DFT results

Crystal  Space group  Functional  Result
ZrCuAg  P-6m2  r²SCAN  energy above the convex hull 81 meV atom⁻¹; atomisation energy per atom 4.21 eV atom⁻¹; total DOS at the Fermi energy 0.63 per eV per atom; bare electronic specific heat coefficient γ 4.44 mJ/(mol K²); density ρ 8.61 g/cc
tetragonal Hf3Au2  I4/mmm, tetragonal  r²SCAN  energy above the convex hull 103 meV atom⁻¹; atomisation energy per atom 5.59 eV atom⁻¹; total DOS at the Fermi energy 1.11 per eV per atom; bare electronic specific heat coefficient γ 13.05 mJ/(mol K²); density ρ 15.43 g/cc; spin-orbit-corrected formation energy per atom -0.427 eV atom⁻¹